Calculations on the (101) surface of SmCu2Ge2 (space group I4/mmm) (ending in Sm over Cu and, on the other side, ending in Cu over Ge) with r²SCAN yield a γ_avg of 1.50 J/m^2 and a directionally averaged mean tensile surface stress f of 0.8 N/m.

With r²SCAN, we obtain for a Ca7In3O2(110) slab (space group Cmmm) (terminated by Ca over CaO, Ca and In and, on the other side, terminated by CaO over Ca and In) a γ_avg of 0.85 J/m^2 and a directionally averaged mean tensile surface stress f of 0.9 N/m.

Calculations on a silica(110) slab (space group Cc) (terminated by O over Si and, on the other side, terminated by O over SiO) with r²SCAN yield a γ_avg of 1.39 J/m^2, an offset of occupied surface levels above the VB edge of 3.60 eV, a surface LUMO depth below the bulk conduction band minimum of 0.95 eV and a directionally averaged mean tensile surface stress f of 0.2 N/m. When SiO2 (phase not stated) is measured, the mean surface energy is 0.287 J/m² (surface free energy in vacuo).

With r²SCAN, we obtain for a Pr2Pd2In(110) slab (space group P4/mbm) (terminated by Pr over 2 In and, on the other side, terminated by Pd over Pr2Pd2) a γ_avg of 1.12 J/m^2 and a directionally averaged mean tensile surface stress f of 0.9 N/m.